According to r2SCAN, Na2Mg5P4O16 (P-1) has an electrons per atom (filled shells, P 3p) of 1.0, a band centre from the valence band top (filled shells, P 3p) of -4.97 eV, an electrons per atom (filled shells, O 2p) of 5.2 and a band centre from the valence band top (filled shells, O 2p) of -2.68 eV. At the r2SCAN level, IrNiMnNb (Pmmm) shows a magnetic moment of 0.7 μB per atom. At the SOGGA level, substitutional cadmium on the indium site in BiAu2In (Pmmn) (1 of 8 replaced) shows a density of states within about 0.4 eV of the Fermi level of 0.374 states/eV per atom. At the r2SCAN+rVV10 with HSE06 band edges level, a film of silver gallium selenide (101) [I-42d] on CuRhO2(01-12) [R-3m] shows a valence offset (film less substrate) of 0.07 eV and a conduction offset (film less substrate) of -0.83 eV. According to r2SCAN, Sr2BaF7 (C2/m) has an elastic constant (C44) of 7.4 GPa, an elastic constant (C55) of 31.2 GPa, an elastic constant (C66) of 26.7 GPa, an elastic constant (C15) of -5.2 GPa, an elastic constant (C25) of -2.6 GPa and an elastic constant (C35) of 2.4 GPa. At the r2SCAN+U level, Co(VO)2(PO4)2 (P21/c) (at 300 K) shows a cubic forces at classical thermal displacements percent of harmonic of 14, a four phonon percent of heat carrying phonons scattering of 14 and a tunnelling percent of conductivity of 13. According to r2SCAN+U, BaSr2CrO5 (I4/mcm) has a bulk over shear modulus of 1.68, a longitudinal sound speed of 5.43 km/s, a transverse sound speed of 3.13 km/s, a mean sound speed of 3.47 km/s, a Debye temperature of 415 K and a minimum lattice thermal conductivity of 1.0 W/(m K). According to r2SCAN, FeNi3P2 (Ibam) has a states at the Fermi level of 0.26 per eV per atom. At the GW (G0W0@PBEsol) level, PbK2Br4 (C2/m) shows a computed smallest direct gap of 4.511 eV. At the r2SCAN+rVV10 shifted to the HSE06 gap level, C4H16Cl2CuN4O8 (P-1) shows a refractive index at long wavelengths of 1.57, an electronic permittivity of 2.47, a refractive index at 589 nm of 1.58, a birefringence at long wavelengths of 0.030, a birefringence at 589 nm of 0.033 and a Abbe number of 79. According to optPBE-vdW, AgScSSe (Cm) (-2% isotropic strain within the (010) plane) has a volume of 21 Å³ per atom. At the r2SCAN level, AuY (Cmcm) shows a rms displacement along one axis at 0 K (Y) of 0.041 Å and a rms displacement along one axis at 0 K (Au) of 0.035 Å. According to r2SCAN, In5Zn2La5 (C2/m) has an interband ε2 (0.5 eV) of 54, an interband ε2 (0.75 eV) of 42, an interband ε2 (1 eV) of 32, an interband ε2 (1.25 eV) of 34, an interband ε2 (1.5 eV) of 31 and an interband ε2 (2 eV) of 24. At the r2SCAN+rVV10 shifted to the HSE06 gap level, C3H10CuO8 (P-1) shows a refractive index at long wavelengths of 1.55, an electronic permittivity of 2.40, a refractive index at 589 nm of 1.56, a birefringence at long wavelengths of 0.153, a birefringence at 589 nm of 0.161 and a Abbe number of 67. According to r2SCAN, AlInBaF6 (P3m1) has a shear modulus of 19.5 GPa, a Young's modulus of 51.7 GPa, a Poisson ratio of 0.32, a density of 5.00 g/cm³, a hydrostatic bulk modulus of 45.9 GPa and a universal anisotropy index of 0.28. According to r2SCAN, Pt6MgSb (Fm-3m) has a mean Bader charge (Mg) of 1.66 e, a mean Bader charge (Pt) of -0.47 e and a mean Bader charge (Sb) of 1.18 e.